Crystal	Space group	Functional	Result
rhombohedral GaIn4PSb4	R3m, no. 160	PET-MAD-S 1.6 (machine-learned potential)	volume of the conventional unit cell (hexagonal axes) 954.7 Å³; number of atoms in the cell 30; volume per atom 31.82 Å³
cubic GaMn2Li	F-43m, no. 216	r2SCAN meta-GGA	volume of the conventional unit cell 223.4 Å³; number of atoms in the cell 16
monoclinic HfPtTeSe6	P2_1/m, no. 11	r2SCAN+rVV10	volume of the conventional unit cell (Z = 2) 448.6 Å³; volume per atom 24.92 Å³
monoclinic AlZnMgLiS4	Pc, no. 7	r2SCAN meta-GGA	volume of the conventional unit cell (Z = 2) 327.2 Å³